Calculated properties

At the r²SCAN level, CaZnAl [Pnma] shows an incompressibility of 53 GPa.
At the r2SCAN with spin–orbit coupling level, triclinic C₁₃H₁₁N₃OS [P1̄] shows a r2SCAN gap with SOC of 2.99 eV.
At the r²SCAN level, monoclinic La₃BiO₃ [C2/m] shows a square root of the per-axis mean-square displacement (MSD) of La at 0 K of 0.035 Å, a square root of the per-axis mean-square displacement (MSD) of Bi at 0 K of 0.035 Å and a square root of the per-axis mean-square displacement (MSD) of O at 0 K of 0.063 Å.
According to r²SCAN, orthorhombic Sr₃Au₄Zn₄ [Immm] has a free-carrier plasma frequency of 4.56 eV, a Fermi-surface rms average of vF of 6.14 ×10⁵ m/s, an interconnect figure of merit ρλ of 15.6 ×10⁻¹⁶ Ω m², a minimum plasma energy ħω_p of 4.26 eV, a largest intraband plasma frequency of 5.02 eV and a ρλ product along the best axis of 12.9 ×10⁻¹⁶ Ω m².
At the r²SCAN level, orthorhombic RbCaZnF₆ [Imma] shows an electron effective mass of 8.90 mₑ.
At the DFT-LDA level, cubic ZrCoBi [F4̄3m] (-2% strain applied along the [110] axis) shows an E(ε) − E(0) of 4.067 meV per atom and an applied uniaxial stress (σ > 0 for tension) of -3.447 GPa.
According to r2SCAN+rVV10 with HSE06 band edges, substitutional potassium on the barium site (K(Ba)) in orthorhombic BaTeS₃ [Pnma] (at the allowed chemical potentials that minimize its formation energy) has a defect formation enthalpy with the Fermi energy at midgap of -0.18 eV.
At the r2SCAN+U level, the (11̄1) face of triclinic BiNiO(AsO₄) [P1̄] shows a surface energy of 0.7 J/m².
According to r2SCAN+rVV10, orthorhombic RbPtPaSe₃ [Cmcm] has a net spin moment of 0.0 μ_B/atom.
According to r2SCAN+rVV10, monoclinic RbGdSiSe₄ [P2₁] has a computed bandgap of 2.5 eV.
At the MACE-MPA-0 (machine-learned potential) level, SrPtTeO6 [P312] (-4.5% biaxial strain in the (0001) plane) shows an average volume per atom of 14 A^3/atom.
According to r²SCAN, orthorhombic cobalt phosphoselenide [Pca2₁] has an avg. Bader charge (Co) of 0.38 e, an avg. Bader charge (P) of -0.02 e and an avg. Bader charge (Se) of -0.35 e.